DFT results

| compound | symmetry | theory | result | lab value |
|---|---|---|---|---|
| KGdW2O8 | C2/c | r2SCAN shifted to the HSE06 gap | refractive index at long wavelengths 2.06; electronic permittivity 4.23; refractive index at 589 nm 2.11; birefringence at long wavelengths 0.045; birefringence at 589 nm 0.048; Abbe number 31 | refractive index = 2.02 (at 800 nm) |
| La13Gd3O24 | C2 | r2SCAN shifted to the HSE06 gap | refractive index at long wavelengths 1.95; electronic permittivity 3.79; refractive index at 589 nm 1.98; birefringence at long wavelengths 0.003; birefringence at 589 nm 0.003; Abbe number 37 | - |
| KCuUTe3 | Cmcm | r2SCAN+rVV10 shifted to the HSE06 gap | refractive index at long wavelengths 2.71; electronic permittivity 7.32; refractive index at 589 nm 3.51; birefringence at long wavelengths 0.382; birefringence at 589 nm 1.533; onset of direct absorption at 1 per μm 1.99 eV | - |
| C2H10Cl2N2 | P2_1/c | r2SCAN+rVV10 shifted to the HSE06 gap | refractive index at long wavelengths 1.65; electronic permittivity 2.71; refractive index at 589 nm 1.66; birefringence at long wavelengths 0.024; birefringence at 589 nm 0.026; Abbe number 56 | - |
| Gd3NbO7 | P-1 | r2SCAN shifted to the HSE06 gap | refractive index at long wavelengths 2.09; electronic permittivity 4.37; refractive index at 589 nm 2.14; birefringence at long wavelengths 0.050; birefringence at 589 nm 0.055; Abbe number 32 | - |
| NaFeNbS3 | P2_1/m | r2SCAN shifted to the HSE06 gap | refractive index at long wavelengths 3.34; electronic permittivity 11.2; refractive index at 589 nm 3.27; birefringence at long wavelengths 1.116; birefringence at 589 nm 1.312; onset of direct absorption at 1 per μm 1.25 eV | - |
| C14H10Cl4 | P2_1 | r2SCAN+rVV10 shifted to the HSE06 gap | refractive index at long wavelengths 1.80; electronic permittivity 3.23; refractive index at 589 nm 1.84; birefringence at long wavelengths 0.036; birefringence at 589 nm 0.040; Abbe number 26 | - |
| NpOI | P4/nmm | r2SCAN+rVV10 shifted to the HSE06 gap | refractive index at long wavelengths 2.23; electronic permittivity 4.98; refractive index at 589 nm 2.34; birefringence at long wavelengths 0.141; birefringence at 589 nm 0.189; Abbe number 12 | - |